DFT-PBEsol run on Fe2Co3Ir7 [Cmmm] finished: energy of mixing from Fe5Ir7 and Co5Ir7 in the Cmmm structure = -13.39 meV/atom, Poisson's ratio (Hill average) = 0.246, longitudinal speed of sound in a polycrystal = 5.373 km/s, transverse speed of sound in a polycrystal = 3.118 km/s, elastic Debye temperature = 442.0 K